Calculations on β-Sn3N4 (space group P63/m) with DFT-PBEsol yield a unit cell volume (14 atoms) of 232.1 Å³.
With PET-OMat-S (machine-learned potential), we obtain for PtMnO4 (space group Cmmm) a unit cell volume (12 atoms) of 128.5 Å³.
Calculations on SrIr<sub>2</sub>In<sub>2</sub> (space group I4/mmm, No. 139) with HSEsol yield a unit cell volume (10 atoms) of 217.8 Å³.
With DFT-HSE06, we obtain for CoO (cobalt monoxide) (space group Cccm, No. 66) a unit cell volume of 88.48 Å³ and a number of atoms in the cell of 8.
With DFT-PBEsol, we obtain for Si<sub>7</sub>Ge (space group P-43m, No. 215) a unit cell volume (8 atoms) of 162.8 Å³.
Calculations on SnGeSe4 (space group P-3m1) with PBE+D3(BJ) yield a unit cell volume of 280.9 Å³ and a number of formula units Z of 2.
Calculations on SnZnSeTe (space group Pm, No. 6) with PET-OMat-S (machine-learned potential) yield a unit cell volume (4 atoms) of 124.4 Å³.
Calculations on NbRuIrCo (space group Pmmm) with rMS-RPBEl yield a unit cell volume of 54.72 Å³ and a number of formula units Z of 1.
Calculations on Nb<sub>2</sub>S<sub>3</sub>Se (space group P3m1, No. 156) with PBE+D3(BJ) yield a unit cell volume of 116.1 Å³, a number of formula units Z of 1 and a volume per atom of 19.35 Å³.
Calculations on Ti<sub>12</sub>Ir<sub>2</sub>CuNi (space group Fm-3, No. 202) with DFT-r2SCAN yield a unit cell volume (Z = 4) of 986.5 Å³ and a volume per atom of 15.41 Å³.
With r2SCAN+SOC, we obtain for Zn2InP2 (space group I4/mmm) a unit cell volume of 197.2 Å³ and a number of formula units Z of 2.
With DFT-PBEsol, we obtain for NaSbO<sub>3</sub> (sodium antimonate) (space group P4/mbm, No. 127) a unit cell volume of 117.0 Å³, a number of atoms in the cell of 10 and a volume per atom of 11.70 Å³.